Simulation summary

ordered Sr0.4Ca0.6 (Ibam) by r2SCAN => ρλ along the worst axis 52.7 ×10⁻¹⁶ Ω m², current spin polarization -22 %